Q: What does r2SCAN give for Mn3 Si1 Ta2 (P6_3/mmc, #194) (remark: not an altermagnet)?
A: The spin polarisation of a current along its best direction is 0.00 %, the largest altermagnetic splitting is 0.00 eV and the mean altermagnetic splitting is 0.000 eV.